DFT results

We ran r2SCAN on Ba4AsTe2I (I4/mmm, no. 139) and found that its effective mass of electrons is 0.37 m_0.